Ir$_{3}$Ni$_{3}$Cd$_{2}$ [#47] / LDA / calculated E$_{g}$: 0.00 eV
Bi3Rh3O11 [Pn-3] / r²SCAN / bulk modulus K: 153 GPa
AgScTe2 [P-4m2] / r²SCAN+rVV10 / E$_{hull}$: 101 meV per atom / atomisation energy per atom: 3.93 eV atom⁻¹ / theoretical density: 5.44 g/cm³ / formation energy per atom including spin-orbit coupling: -0.824 eV atom⁻¹
BaThV$_{2}$O$_{8}$ [#164] / HSE06 / calculated smallest direct gap: 5.16 eV / calculated energy gap including spin-orbit interaction: 5.14 eV / calculated smallest same-k valence-to-conduction gap with SOC: 5.14 eV
La4ThSb5 [I4/m], (310) surface / r²SCAN / work function Φ: 3.45 eV
Na$_{8}$(O$_{2}$)(OH)$_{6}$($\bar{1}$ 1 1) surface [#2] / r²SCAN+rVV10 / surface energy γ: 0.31 J/m²
amorphous Al3O3N, F on N's site / HSE06 (remark: this method failed its lab check in oxides; a learned potential made the glass) / CTL standard deviation across sites, (+2/+1), relative to E$_{VBM}$: 0.39 eV / CTL standard deviation across sites, (+1/0), relative to E$_{VBM}$: 0.35 eV / CTL standard deviation across sites, (+2/0), relative to E$_{VBM}$: 0.35 eV
CdZn$_{2}$Te$_{3}$ [#9] / r²SCAN / theoretical density: 5.66 g/cm³ / formation energy with respect to competing phases: 6 meV per atom / atomisation energy per atom: 2.37 eV atom⁻¹
NaCaBeCl$_{5}$ [#15] / r²SCAN+rVV10 / hole effective mass along [100]: 1.9 m_0 / m$_{h}$* along b: 4.6 m_0 / out-of-plane hole effective mass (⊥ ab): 13 m_0
GaAsO3 [R3m] / HLE16 / average electron effective mass: 0.39 m_0
CuTaO$_{3}$(0 0 1) surface [#12], terminated by half a layer of Cu over O / r²SCAN / Δz of surface Cu (positive away from the slab center): -0.67 Å
LaAgSi [#186] / r²SCAN / ρλ along the worst axis: 192 ×10⁻¹⁶ Ω m²